Calculated properties

Task: estimate the r2SCAN+rVV10 result for PdN2O2 [No. 166].
Answer: hull distance 71 meV/atom, cohesive energy 4.21 eV atom⁻¹ and density ρ 4.19 g/cm³

Q: What does vdW-DF3-opt2 give for hexagonal gallium(II) sulfide?
A: The P-wave velocity is 4.09 km/s, the S-wave velocity V_S is 2.40 km/s and the Debye temperature θ_D is 264 K.
Measurements on it find a Debye temperature of 215 K (hexagonal).

Q: What does PET-OMat-S (machine-learned potential) give for MgCd3Te4 [No. 25]?
A: The energy relative to the ordered I-42m structure is 0.149 meV/atom.

Q: What does r²SCAN give for ZnIn [No. 11]?
A: The resistivity–mean free path product along the worst axis is 11.8 ×10⁻¹⁶ Ω m².

Task: estimate the r²SCAN result for SrRhCu2Ga4 [No. 166].
Answer: mean atomic volume 17.8 Å^3/atom

Q: What does r²SCAN give for Pd6Au5Bi [No. 71]?
A: The D(E_F) is 0.30 per eV per atom.

Q: What does r2SCAN+U give for K3Li2VF8 [No. 164]?
A: The CBM effective mass is 30.00 m₀.

Q: What does AM05 give for Sc2MoAl2Ga [C2/m]?
A: The DOS within ~0.2 eV of E_F is 0.777 states/eV per atom.

Task: estimate the r²SCAN result for ErAsTe [No. 62] (at T = 300 K).
Answer: a-axis phonon thermal conductivity κ_ph 4.0 W m⁻¹ K⁻¹, κ_L,b 5.8 W m⁻¹ K⁻¹ and κ_ph ∥ c 3.0 W m⁻¹ K⁻¹

Task: estimate the r²SCAN result for gold at the zinc position (site 2 of 2) in MgRh4Zn2Ge [No. 123] (1 in every 8 substituted).
Answer: lattice parameter a 4.246 Å, length of lattice vector c 6.131 Å, average distance from the impurity site to the 8 nearest atoms 2.731 Å and volumetric strain based on volume per atom 1.474 %

Task: estimate the r²SCAN result for Ba2SnO2Se2 [No. 139].
Answer: frequency of the highest polar LO mode 402 cm^-1

Task: estimate the r²SCAN result for V8MoTc2 [No. 12].
Answer: G 69 GPa and Young's modulus 188 GPa

Task: estimate the GGA-PBEsol result for Ba2SrPbS4 [No. 10].
Answer: shear modulus (VRH average) 27.97 GPa, polycrystalline Young's modulus (Hill) 70.97 GPa, Poisson's ratio (Voigt–Reuss–Hill average) 0.269, isotropic aggregate V_P 4.200 km/s and polycrystalline shear wave velocity 2.362 km/s

Task: estimate the DD-RSH-CAM result for a selenium vacancy in BiRuSe [No. 14].
Answer: double acceptor level (2-/-) above E_v 0.41 eV and double acceptor level (2-/-) below E_c 0.42 eV

Task: estimate the HSE result for Ca3CdN [No. 221].
Answer: maximum absolute local magnetic moment on Cd (atomic-sphere integration) 0.34 μB

Q: What does r2SCAN+rVV10 give for rhombohedral InSe(0001) deposited on hexagonal MoTe2(0001)?
A: The interfacial work of separation is 0.24 J m-2, the d_min (film–substrate) is 3.73 Å and the interfacial dipole shift is 0.10 eV.

Q: What does r2SCAN+U+rVV10 give for NaCuNpBr6 [No. 163]?
A: The hull distance is 22 meV/atom and the density ρ is 5.07 g/cm³.

Task: estimate the r2SCAN+rVV10 with HSE06 band edges result for Cu(100)/ZnSiN2(010) (remark: this method failed a lab check: a barrier's change between two metals on one substrate).
Answer: n-type barrier height 2.40 eV and p-type barrier height 2.48 eV

Task: estimate the r²SCAN result for Mg2Pd9Sn [No. 123].
Answer: calculated E_g^SOC 0.00 eV

Q: What does BLYP give for GaSnIO6 [No. 149]?
A: The lowest zone-center optical phonon frequency (negative if imaginary) is 59.19 cm^-1.

Q: What does r²SCAN give for YSc2Mg5 [No. 139]?
A: The total magnetic moment per atom is 0.08 Bohr magnetons per atom.

Task: estimate the r²SCAN result for Y6MgSi2S14 [P3].
Answer: maximum longitudinal piezoelectric modulus e 1.81 C m⁻², maximum d_33 over all directions 43.5 pC/N, largest shear component of the piezoelectric strain tensor 48.3 pC/N, magnitude of the hydrostatic piezoelectric strain constant 8.1 pC/N, longitudinal piezoelectric g constant maximised over direction 165 mV m/N and maximum thickness-mode electromechanical coupling coefficient k_t² 17.9 %

Task: estimate the r2SCAN+rVV10 result for amorphous In41Si24Ga22Sn13 oxide (remark: a learned potential made the glass).
Answer: density ρ 5.34 g/cm³

Q: What does r2SCAN+rVV10 give for amorphous Al2O3-Y2O3 (molar ratio 63:37) (remark: a learned potential made the glass)?
A: The Cahill-Watson-Pohl minimum thermal conductivity at T = 300 K is 1.2 W m⁻¹ K⁻¹, the high-T Cahill-Watson-Pohl minimum thermal conductivity is 1.4 W m⁻¹ K⁻¹, the compressional wave velocity is 6.52 km/s and the transverse sound speed c_T is 3.53 km/s.

Task: estimate the r2SCAN+rVV10 result for ScRhCl6 [No. 5].
Answer: formation energy per atom -1.71 eV atom⁻¹

Task: estimate the HSE result for zirconium at the hafnium position in amorphous Hf18.18N18.18O45.45Si18.18 (mean of the individual site values) (remark: this method missed its lab check in oxides; a learned potential made the glass; only 2 of 6 sites gave a value).
Answer: +1 → 0 charge transition level above the valence band top, atoms fixed in the relaxed structure of charge state +1 1.88 eV and vertical defect level below E_c, charge state +1 to 0 2.34 eV

Task: estimate the HSE result for silicon at the gallium position in Ga2Al2As2O9 [No. 55].
Answer: donor level (0/+) above E_v 3.95 eV, donor level (0/+) below E_c 1.05 eV, acceptor level (-/0) above E_v 3.97 eV and acceptor level (-/0) below E_c 1.03 eV

Q: What does r2SCAN+rVV10 give for P63/mmc BN(0001) on monolayer GaSe (remark: an idealized interface; this method failed its lab check)?
A: The frozen-ion A/C of the interface is 8.7 m²/F and the additional equivalent oxide thickness (EOT) with clamped ions is 3.0 Å.

Q: What does r2SCAN+U shifted to the HSE06 gap give for CdFe2F6 [No. 136]?
A: The refractive index perpendicular to the c axis at 589 nm is 1.56 and the refractive index n_c at 589 nm is 1.57.

Task: estimate the r²SCAN result for LiYb3Cd2 [No. 164].
Answer: bare Drude plasma energy 3.48 eV, lowest plasmon frequency 6.83 eV, localized surface plasmon resonance quality factor −ε_1/ε_2 at 633 nm 0.93, α_s (opaque sample) 34 %, T_vis of a 10 nm film 46 % and hyperbolic spectral bandwidth Δ(ħω) 0.00 eV

Q: What does HSE give for Sn4GeSiC2 [No. 6] (at a pressure of 4 GPa)?
A: The DOS within ~0.2 eV of E_F is 0.135 states/eV per atom.

Q: What does LDA+U give for a 2D form of Mn2GeBr6 [No. 12] (2-layer-thick film)?
A: The highest spin moment of any atom is 4.593 μB.